[r2SCAN+rVV10] trigonal MnPd2O6 in P-31m, #162, (0001) surface, outermost layer 3 O, subsurface MnPd2: site-projected magnetic moment of the outermost Mn atoms = 2.55 Bohr magnetons
[r2SCAN+U] tetragonal K2MnF4 in I4/mmm, #139, (110) surface, outermost layer half a plane of F, subsurface K2MnF2: site-projected magnetic moment of the outermost Mn atoms = 4.08 Bohr magnetons
[r2SCAN+rVV10] rhombohedral RbYbS2 in R-3m, #166, (10-11) surface, outermost layer half a plane of S, subsurface half a plane of Yb, half a plane of S and Rb: site-projected magnetic moment of the outermost Yb atoms = 0.71 Bohr magnetons
[r2SCAN meta-GGA] NbFeGe in Amm2, (120) surface, ending in half a plane of Fe over Nb: site-projected magnetic moment of the outermost Fe atoms = 2.76 Bohr magnetons
[r2SCAN meta-GGA] monoclinic Gd5Ru2O12 in C2/m, #12, (100) surface, outermost layer 2 Gd, subsurface 2 O: site-projected magnetic moment of the outermost Gd atoms = 6.79 Bohr magnetons, site-projected magnetic moment of the outermost Ru atoms = 1.26 Bohr magnetons
[r2SCAN meta-GGA] cubic perovskite SrFeO3 in Pm-3m, #221, (110) surface, outermost layer half a plane of O, subsurface SrFeO: site-projected magnetic moment of the outermost Fe atoms = 2.81 Bohr magnetons
[r2SCAN+rVV10] orthorhombic Cs2MnSnTe4 in Fddd, #70, (011) surface, outermost layer Cs, subsurface Te: site-projected magnetic moment of the outermost Mn atoms = 4.37 Bohr magnetons
[r2SCAN+U] tetragonal K2NaNiF6 in I4/mmm, #139, (100) surface, outermost layer 2 F, subsurface K2NaNiF2: site-projected magnetic moment of the outermost Ni atoms = 0.91 Bohr magnetons
[r2SCAN meta-GGA] orthorhombic Cu2Sc2O5 in Pna21, #33, (100) surface, outermost layer O, subsurface Cu, Sc and O: site-projected magnetic moment of the outermost Cu atoms = 0.54 Bohr magnetons
[r2SCAN meta-GGA] cubic Mn2TaAl in Fm-3m, #225, (110) surface, outermost layer Mn2TaAl, subsurface Mn2TaAl: site-projected magnetic moment of the outermost Mn atoms = 3.48 Bohr magnetons, site-projected magnetic moment of the outermost Ta atoms = 0.89 Bohr magnetons
[r2SCAN+rVV10] triclinic C18H32MnN2O8P2 in P-1, #2, (010) surface, outermost layer H, subsurface H, CH (out of CH2O), 2 H (out of C2H3), H, C2H (out of C2H3), CO, HO (out of CH2O), H, P and 2 H: site-projected magnetic moment of the outermost Mn atoms = 4.17 Bohr magnetons
[r2SCAN+U+rVV10] triclinic CoC8O4F4·4H2O in P-1, #2, (101) surface, outermost layer H (out of OH), subsurface O (out of OH) and H: site-projected magnetic moment of the outermost Co atoms = 2.64 Bohr magnetons